Computed values

We ran r2SCAN+U on Cs4PaU3O12 [Im-3m] and found that its E_f is -3.16 eV per atom.
When HfTaMn [Imma] is calculated with r2SCAN meta-GGA, the E_f is -0.06 eV per atom.
We ran r2SCAN meta-GGA on Ta3W [P4/mmm] and found that its E_f is -0.04 eV per atom.
We ran r2SCAN+rVV10 on La4Ir2Au [R-3m] and found that its E_f is -0.71 eV per atom.
We ran r2SCAN+U on YbCo4O8 [C2/m] and found that its E_f is -1.55 eV per atom.
When SrAl4 [I4/mmm] is calculated with PET-OMAD-S (machine-learned potential), the E_f is -0.21 eV per atom.
When Sc3Ru4Ga [P4/mmm] is calculated with r2SCAN meta-GGA, the E_f is -0.51 eV per atom.
When CuZnAl4 [I4_1/amd] is calculated with HSE06 hybrid DFT (remark: doubtful: it includes the strain energy of another functional's geometry), the E_f is -0.05 eV per atom.